| formula | symmetry | system | functional | remark | result |
|---|---|---|---|---|---|
| orthorhombic Cu<sub>4</sub>GeO<sub>4</sub> | Pcca, orthorhombic | - | r²SCAN | - | net magnetization 0.00 Bohr magnetons per atom |
| (01-18)-oriented rhombohedral ordered MgTe<sub>0.25</sub>Se<sub>0.75</sub> surface | R-3m, rhombohedral | - | r²SCAN+rVV10 | - | surface ionization energy 4.55 eV |
| FeCoSi | P-3m1 | - | r²SCAN | - | largest local moment 2.92 μ_B; magnetization 1.09 T; modulus of the electron spin polarization P(E<sub>F</sub>) 100 %; energetic preference for ferromagnetism over the lowest-lying alternative ordering 70 meV per magnetic atom |
| monoclinic ZrSnS<sub>4</sub> | C2/m, monoclinic | - | r²SCAN+rVV10 | - | electron affinity E<sub>EA</sub> of the free-standing monolayer 6.28 eV; layer thickness between outermost atomic planes 2.91 angstrom; lattice strain on going from bulk to free-standing monolayer 0.0 %; stacking period per layer in the parent crystal 5.93 angstrom; closest atomic contact between neighboring layers 3.67 angstrom |
| rhombohedral Cd<sub>6</sub>HgSe<sub>3</sub>Te<sub>4</sub> | R3m, rhombohedral | - | TASK | - | m<sub>e</sub>* 0.11 m_e |
| ScHf2Co4Si4 | Immm | - | r²SCAN | - | second-order elastic constant C<sub>44</sub> 105 GPa; second-order elastic constant C<sub>55</sub> 123 GPa; second-order elastic constant C<sub>66</sub> 136 GPa |
| monoclinic NaCoTiSe<sub>3</sub> | P2<sub>1</sub>/m, monoclinic | - | r²SCAN | - | energy above the convex hull 1 meV atom⁻¹; cohesive energy per atom 4.07 eV/atom; D<sub>calc</sub> 4.85 g/cm³ |
| NiSi/ZnTe(001) stack | - | - | r²SCAN with HSE06 band edges | this method failed a lab check: a barrier's change between two contacts on one III–V crystal; this method failed a lab check: a barrier's change between two nitrides or other such compounds on Si or Ge | electron barrier height 1.31 eV; hole barrier height 0.65 eV |
| a-Al<sub>0.39</sub>Si<sub>0.39</sub>La<sub>0.22</sub>O<sub>0.956</sub>N<sub>0.493</sub> | - | - | a learned potential | - | mass density ρ<sub>m</sub> 3.848 g/cm³; number density (ρ<sub>N</sub>) 76.439 atoms/nm³; average coordination number of the cations 4.780 |
| orthorhombic borazane | Cmc2<sub>1</sub>, orthorhombic | - | r²SCAN+rVV10 shifted to the HSE06 gap | - | refractive index extrapolated to infinite wavelength 1.55; optical permittivity ε<sub>opt</sub> 2.40; refractive index n (λ = 589 nm) 1.56; static electronic birefringence 0.020; birefringence at 589 nm 0.022; ν<sub>d</sub> 58 |
| tetragonal Al<sub>2</sub>CrS<sub>4</sub> | I-4, tetragonal | 300 K | r²SCAN | - | third- to second-order force ratio F<sub>3</sub>/F<sub>2</sub> in percent at classical thermal displacements 18; 4ph percentage of the scattering rate of heat-carrying modes 8; coherence contribution to lattice thermal conductivity in percent 2 |
| hexagonal Al<sub>5</sub>C<sub>3</sub>N | P6<sub>3</sub>mc, hexagonal | - | HSE06 with spin–orbit coupling | - | intrinsic Seebeck coefficient along the a axis at 900 K -581 μV/K |